Computed values

Al on top of β-Ga2O3 (001)
functional: DFT-r2SCAN
interfacial energy: -2.60 J/m²

Ba3Ga3N5 (space group C2/c, monoclinic)
functional: DFT-r2SCAN
second-order elastic constant C11: 141 GPa
second-order elastic constant C12: 44.8 GPa
second-order elastic constant C13: 59.8 GPa
second-order elastic constant C22: 178 GPa
second-order elastic constant C23: 61.8 GPa
second-order elastic constant C33: 122 GPa

AgFe(SeO4)2 (space group C2/m, monoclinic), at 300 K
functional: r2SCAN+U
lattice thermal conductivity κL of an individual 100 nm crystallite along the a axis: 0.94 W/mK
phonon thermal conductivity in the c direction inside one 100 nm grain: 0.77 W/mK

SrMg4Cu (space group Pmma)
functional: DFT-r2SCAN
ε′(633 nm): -17
ε2 at 633 nm: 18

a-Ge32Se43S25
functional: r2SCAN+rVV10
remark: a learned potential made the glass; its conductivities tend to be high
Cahill minimum lattice thermal conductivity at 300 K: 0.28 W/mK
Cahill–Pohl κ_min in the high-temperature limit: 0.29 W/mK
longitudinal sound velocity vl: 2.36 km s⁻¹
shear wave velocity: 1.32 km s⁻¹

CaLaNi (space group I4mm, tetragonal)
functional: DFT-PBEsol
remark: doubtful
avg. Fermi velocity vF: 2.620 10⁵ m/s

K2CeAcSe4 (space group P2/m, monoclinic)
functional: r2SCAN+rVV10
electron effective mass along b: 10 mₑ
electron effective mass me* along the a direction: 32 mₑ

Ni5AuIn2 (space group I4/mmm, tetragonal)
functional: DFT-r2SCAN
density of electronic states g(E) within roughly 0.2 eV on either side of the Fermi level: 0.685 states/eV per atom
maximum local spin moment: 0.369 Bohr magnetons

NbO (space group Pm-3m, cubic)
functional: DFT-r2SCAN
heat of formation: -2.2 eV/atom
observed: formation enthalpy -420 kJ/mol (298 K)

BaSeO4 (space group I41/a, tetragonal), at 300 K
functional: DFT-r2SCAN
upper cut-off frequency enclosing 50% of the integrated spectral thermal conductivity κ(ω): 45 1/cm
upper cut-off frequency enclosing 90% of the integrated spectral thermal conductivity κ(ω): 133 1/cm

RuCo8 (space group I4/mmm, tetragonal)
functional: MACE-MPA-0 (machine-learned potential)
min. optical phonon freq. at Γ (imag. as negative): 137.7 1/cm

Nb3Mo/a-SiO2 gate stack
functional: r2SCAN with HSE06 band edges
remark: a learned potential made the glass; doubtful
φBp: 5.291 eV